Computed values

r2SCAN with HSE06 band edges predicts that substitutional fluorine on the oxygen site (F_O) in orthorhombic barium silver gold oxide Ba₄AgAuO₆ [Cmcm, No. 63] (8g site at (0.16, 0.4, 0.25), under growth conditions most favorable to the defect) (remark: further charges may be stable) has a defect formation enthalpy with the Fermi energy at midgap of 1.38 eV.

PBEsol+DMFT predicts that CrGaB2O6 [R-3] (+0.75% uniaxial strain along [0001]) has a max. long-lived d moment (PM state) of 2.967 Bohr magnetons and a largest instantaneous d-shell magnetic moment of 3.095 Bohr magnetons.

r2SCAN+rVV10 with HSE06 band edges gives a film of cubic Cu(111) on rhombohedral KLaTe₂(0001) (remark: this method failed a lab check: a barrier's change between two metals on one substrate) an electron injection barrier of 2.01 eV and a hole injection barrier of -0.05 eV.

r2SCAN predicts that amorphous Co55Fe21Zr14B10 (remark: a learned potential made the glass) has a harmonic vibrational heat capacity per unit mass at 500 K of 0.413 kJ/(kg K) and a harmonic vibrational heat capacity per unit mass at 600 K of 0.418 kJ/(kg K).

HSE06 gives cubic cesium uranium iodide Cs₂UI₆ [Fm3̄m, No. 225] a computed VBM–CBM gap of 2.60 eV.

r2SCAN predicts that monoclinic La₃RuPt intermetallic [P2₁/c, No. 14] has an E_form of -0.67 eV/atom.

r2SCAN predicts that tetragonal NbRu₃Ga₂ intermetallic [P4/mmm, No. 123] has a Ga quadrupolar coupling constant C_Q (absolute value) of 4.70 MHz and a highest nuclear quadrupole resonance frequency of gallium of 2.35 MHz.

r2SCAN+U shifted to the HSE06 gap gives Sr2LuCrO6 [C2/m] a computed absorption onset relative to the band gap of 0.23 eV, a direct optical absorption onset E_onset at 10 μm⁻¹ of 1.78 eV, an α at 589 nm (direct transitions only) of 7.7 per μm and an ideal solar cell efficiency for a 0.5 μm thick absorber with direct absorption only of 23.4 %.

TASK predicts that an atomically thin sheet of monoclinic gold niobium sulfide AuNbS₃ [P2₁/m, No. 11] (N = 2 layers) has a computed VBM–CBM gap of 0.43 eV.

PBEsol predicts that rhombohedral beryllium mercury zinc sulfide BeHgZn₂S₄ [R3m, No. 160] has an E_form of -0.65 eV/atom.

r2SCAN predicts that LaPdGa3 [I-4m2] has a plasma frequency of 4.91 eV, an rms band velocity at the Fermi level of 6.98 ×10⁵ m/s, a product of electrical resistivity ρ and carrier mean free path λ of 14.9 ×10⁻¹⁶ Ω m², a minimum plasma energy ħω_p of 4.72 eV, a maximum plasma energy ħω_p of 5.26 eV and a product of resistivity and electron mean free path along the most favourable axis of 12.8 ×10⁻¹⁶ Ω m².

LDA predicts that tetragonal cesium tin lead bromide Cs₄SnPb₃Br₁₂ [I4/m, No. 87] has a hole eff. mass (directional harmonic avg.) of 0.182 m_e.

r2SCAN + spin-orbit coupling predicts that triclinic C₁₃H₉ClN₂O₂S [P1̄, No. 2] has an E_g (r2SCAN+SOC) of 2.60 eV.

r2SCAN predicts that cubic As3 Ga4 N1 [P4̄3m, No. 215] (at a temperature of 300 K) (remark: metallic, and in good metals electrons carry most of the heat; the lattice part leaves out scattering by electrons, so may be too high) has a phonon thermal conductivity (κ_ph) of 21 W/(m K), an isotopically pure lattice thermal conductivity of 22 W/(m K), a κ_ph with boundary scattering for 100 nm grains of 9.3 W/(m K), a lattice contribution to the thermal diffusivity of 11 mm²/s, a constant-volume heat capacity of 1.92 MJ/(m³ K) and a heat-capacity-weighted anharmonic linewidth (% of frequency) of 0.63.

phonons at Γ and the response to a field (r2SCAN+rVV10) gives rhombohedral copper gold tantalum telluride Cu₃Au₃Ta₂Te₈ [R3m, No. 160] (temperature: 900, bands: hse06, carriers: electrons, doping: 19) a static dielectric constant ε_s (AMSET input) of 9.9 and a polar phonon effective energy ħω_eff of 12 meV.

r2SCAN gives cubic PtNiAl₂ intermetallic [Pm3̄m, No. 221] a theoretical density of 9.765 g/cm³, a ⟨d_NN⟩ of 2.522 Å and a cell parameter a of 5.938 Å.

r2SCAN gives monoclinic Mg₄RhPt intermetallic [C2/m, No. 12] a bulk modulus B of 70 GPa.

r2SCAN gives monoclinic Co₂Ag₂Ir₃ intermetallic [Cm, No. 8] ((001)-plane biaxial strain: -0.8%) (remark: doubtful) an average volume per atom of 14.4 Å³/atom.

r2SCAN+U predicts that rhombohedral calcium manganese neptunium oxide Ca₂MnNpO₆ [R3̄, No. 148] has a spin splitting between the valence band edges of 1.83 eV and a fully spin-polarised energy range at the bottom of the conduction band of 0.56 eV.

HISS predicts that the (001) surface plane of orthorhombic Ag2 O4 Se1 [Fddd, No. 70] (film 9.4 angstroms in thickness) has a computed smallest direct gap of 3.541 eV.

r2SCAN predicts that Hf5Fe4In [P4/mmm] has a Hf 5d partial density of states at the Fermi level per eV per Hf atom of 0.47, a Fe 3d partial density of states at the Fermi level per eV per Fe atom of 0.37, an In 5s partial density of states at the Fermi level per eV per In atom of 0.014 and an In 5p partial density of states at the Fermi level per eV per In atom of 0.20.

r2SCAN+D3(BJ) predicts that rhombohedral As1 S1 Y1 Zn1 [R3̄m, No. 166] (in the YZnPS lattice) has a computed VBM–CBM gap of 1.20 eV.

strained cells' stresses (r2SCAN) gives tetragonal gold aluminum telluride AuAlTe₂ [I4̄2d, No. 122] (temperature: 600, bands: hse06, carriers: holes, doping: 19) a P-wave modulus (AMSET input) of 84 GPa.

r2SCAN predicts that tetragonal SrTiPd₂ intermetallic [P4/mmm, No. 123] has a Sr 4d partial density of states at the Fermi level per eV per Sr atom of 0.50, a Ti 3d partial density of states at the Fermi level per eV per Ti atom of 1.49 and a Pd 4d partial density of states at the Fermi level per eV per Pd atom of 0.18.